First-principles data

[r2SCAN+rVV10] a-Ge11.5Hf8.6Ta8.3Si3.5O68.1 (remark: a learned potential made the glass): mass density = 5.992 g/cm3, E-modulus = 81.933 GPa, avg. CN of cations = 5.042, average distance between bonded atoms = 1.912 Å, formation energy per atom (E_form) = -2.724 eV/atom
[r2SCAN] LiMg2Zn3 [P63/mmc]: ρ = 4.29 g/cm3, signed distance to the hull of all other phases (positive above) = 13 meV/atom, cohesive energy of the solid = 1.73 eV/atom, N(EF) = 0.31 per eV per atom; vs expt.: LiMg2Zn3 (MgNi2-type superstructure, P63/mmc): density = 4.03 g/cm³
[r2SCAN] iron-boron-carbon metallic glass (79 at.% Fe, 16 at.% B and 5 at.% C) (remark: a learned potential made the glass): mass density = 7.340 g/cm3, mean coordination number ⟨r⟩ = 12.095, average distance between bonded atoms = 2.474 Å, formation energy per atom (E_form) = 0.066 eV/atom
[r2SCAN+rVV10] Po2Te3 [R-3m]: ρ = 7.91 g/cm3, signed distance to the hull of all other phases (positive above) = 30 meV/atom, cohesive energy of the solid = 2.46 eV/atom, N(EF) = 0.54 per eV per atom
[r2SCAN+rVV10] amorphous silicon-antimony-tellurium (7 at.% Si, 26 at.% Sb and 67 at.% Te) (remark: a learned potential made the glass): mass density = 5.584 g/cm3, E-modulus = 20.991 GPa, mean coordination number ⟨r⟩ = 2.616, average distance between bonded atoms = 2.817 Å, formation energy per atom (E_form) = 0.015 eV/atom
[r2SCAN+rVV10] cesium hydride Cs5H4 [P-3m1]: ρ = 3.31 g/cm3, signed distance to the hull of all other phases (positive above) = 43 meV/atom, cohesive energy of the solid = 1.69 eV/atom, N(EF) = 0.15 per eV per atom
[r2SCAN] lithium vanadium oxide LiV2O4 [Fd-3m]: ρ = 4.15 g/cm3, signed distance to the hull of all other phases (positive above) = 12 meV/atom, cohesive energy of the solid = 5.80 eV/atom, N(EF) = 0.15 per eV per atom
[PBEsol] Er2In2S [R-3m]: ρ = 7.735 g/cm3, average nearest-neighbor distance = 2.730 Å, lattice parameter along the a axis = 3.675 Å, c-axis lattice parameter = 32.82 Å, ⟨dNN⟩ (Er site, 3-fold coordination) = 2.680 Å
[r2SCAN+U+rVV10] InCoTeO5 [P21/c]: ρ = 5.90 g/cm3, signed distance to the hull of all other phases (positive above) = 114 meV/atom
[r2SCAN+rVV10] amorphous germanium-antimony-tellurium (21 at.% Ge, 5 at.% Sb and 74 at.% Te) (remark: a learned potential made the glass): mass density = 5.504 g/cm3, E-modulus = 19.667 GPa, mean coordination number ⟨r⟩ = 2.603, average distance between bonded atoms = 2.736 Å, formation energy per atom (E_form) = 0.057 eV/atom
[r2SCAN] Co9Zr metallic glass (remark: a learned potential made the glass): mass density = 8.60 g/cm3
[r2SCAN+U] Cs2Ni2W3O12 [C2/c]: ρ = 5.54 g/cm3, signed distance to the hull of all other phases (positive above) = 123 meV/atom
[r2SCAN+rVV10] a-Si29Al11.3O29.3N30.5 (remark: a learned potential made the glass): mass density = 2.890 g/cm3, E-modulus = 179 GPa, avg. CN of cations = 4.09, average distance between bonded atoms = 1.740 Å, formation energy per atom (E_form) = -1.98 eV/atom
[r2SCAN+rVV10] amorphous germanium-antimony-selenium (26 at.% Ge, 17 at.% Sb and 57 at.% Se) (remark: a learned potential made the glass): mass density = 4.81 g/cm3
[r2SCAN] yttrium gold selenide Y2AuSe [R-3m]: ρ = 7.50 g/cm3, signed distance to the hull of all other phases (positive above) = 52 meV/atom, cohesive energy of the solid = 5.00 eV/atom, N(EF) = 0.57 per eV per atom
[r2SCAN+rVV10] strontium magnesium cadmium arsenide Sr7Mg4Cd13As16 [P-3m1]: ρ = 5.60 g/cm3, signed distance to the hull of all other phases (positive above) = 21 meV/atom, cohesive energy of the solid = 2.96 eV/atom
[r2SCAN+rVV10] a-Al18.5Ti12.5Ta4.6O64.3 (remark: a learned potential made the glass): mass density = 4.31 g/cm3
[r2SCAN] cobalt indium silicide Co2In2Si3 [P-3m1]: ρ = 6.33 g/cm3, cohesive energy of the solid = 4.30 eV/atom, N(EF) = 0.32 per eV per atom
[r2SCAN] CoIrGa2 [P4/mmm]: ρ = 12.41 g/cm3, cohesive energy of the solid = 4.68 eV/atom, N(EF) = 0.198 per eV per atom
[HSE06+D3] Sr4Cl3FAt4 [I-42m]: ρ = 5.740 g/cm3, average nearest-neighbor distance = 3.043 Å, lattice parameter along the a axis = 6.710 Å, c-axis lattice parameter = 16.91 Å, average Sr-site bond length (first coordination sphere) = 2.728 Å
[r2SCAN+rVV10] AsTeSe4 [C2/m]: ρ = 5.72 g/cm3, signed distance to the hull of all other phases (positive above) = 68 meV/atom, cohesive energy of the solid = 2.71 eV/atom, N(EF) = 0.45 per eV per atom
[r2SCAN] molybdenum aluminum germanide MoAlGe2 [P42nm]: ρ = 5.87 g/cm3, cohesive energy of the solid = 4.23 eV/atom, N(EF) = 0.071 per eV per atom
[r2SCAN] Zr2BeBN [P63/mmc]: ρ = 6.14 g/cm3, signed distance to the hull of all other phases (positive above) = -12 meV/atom, cohesive energy of the solid = 6.43 eV/atom, N(EF) = 0.12 per eV per atom
[r2SCAN+rVV10] a-Bi19.4Pb16.7Ba9O54.9 (remark: a learned potential made the glass): mass density = 7.46 g/cm3